A Na_{i} center in tetragonal Mg2SeS in P-4m2 was studied in a hydrogen-like model (on r2SCAN's band mass) (remark: a hydrogen-like estimate), where its donor ionisation energy (E_C − E_D) equals 0.09 eV and its depth ΔE of the deepest defect level from the closer of E_c and E_v equals 0.09 eV.
Within r2SCAN+rVV10, against HSE06's band edges, an Al_{Sn} center in triclinic Li2Sn3O7 in P-1 is found to have a donor ionisation energy (E_C − E_D) of 2.94 eV, an E_A − E_V of 1.66 eV and a depth ΔE of the deepest defect level from the closer of E_c and E_v of 1.66 eV.